* Be3ZnSe4 in P-43m, at 5 GPa: r2SCAN average volume per atom 17.5 Å³ per atom
* AlIn$_{3}$P$_{4}$ (100) surface in P-43m: r2SCAN E$_{surf}$ 1.03 J m⁻²
* Ru$_{3}$La$_{2}$Ge$_{5}$ in Ibam: r2SCAN+SOC (remark: The undoped crystal's own electrons and holes change the coefficient by 10 μV/K or more up to 10²¹ per cm³ at 300 K, up to 10²¹ at 600 K and up to 10²¹ at 900 K, and the second set's often at heavier doping and lower temperature too. Those values hang on the overlap, and on giving electrons and holes the same relaxation time. HSE06 gives these bands no gap) conductivity-to-relaxation-time ratio (undoped, a direction, 300 K) 35 ×10¹⁸ per Ω m s, conductivity-to-relaxation-time ratio (undoped, a direction, 600 K) 44 ×10¹⁸ per Ω m s, conductivity-to-relaxation-time ratio (undoped, a direction, 900 K) 49 ×10¹⁸ per Ω m s, relaxation-time-normalized electrical conductivity of the undoped crystal parallel to the b axis at 300 K 20 ×10¹⁸ per Ω m s, relaxation-time-normalized electrical conductivity of the undoped crystal parallel to the b axis at 600 K 24 ×10¹⁸ per Ω m s, relaxation-time-normalized electrical conductivity of the undoped crystal parallel to the b axis at 900 K 28 ×10¹⁸ per Ω m s
* SnNiAg in P4/nmm: MACE-MPA-0 (machine-learned potential) elastic constant C$_{11}$ 100.2 GPa, elastic constant C$_{12}$ 46.44 GPa, elastic constant C$_{13}$ 58.93 GPa, elastic constant C$_{33}$ 146.7 GPa, elastic constant C$_{44}$ -8.07 GPa